DFT results

AgAlSnS4 [I-4] by r²SCANh → net spin moment 0.00 Bohr magnetons per atom